We ran PET-OMat-S (machine-learned potential) on MoSi$_{2}$C$_{3}$ [P3m1] and found that its atomic volume is 11 Å3/atom.